Within r2SCAN+rVV10, Ho6FeSb2 (P-62m) is found to have a lightness (L*) of 70, an a* of 2, a color parameter b* of 4 and a C*ab of 5. Sc4Ir2Pt (R-3m) was studied in r2SCAN, where its lightness (L*) equals 81, its a* equals -4, its color parameter b* equals 16 and its C*ab equals 16. Hf2TiC3 (P-3m1) was studied in r2SCAN, where its lightness (L*) equals 72, its a* equals 1, its color parameter b* equals 5 and its C*ab equals 5. MgHf2Rh2 (P4/mbm) was studied in r2SCAN, where its lightness (L*) equals 72, its a* equals -3, its color parameter b* equals -3 and its C*ab equals 4.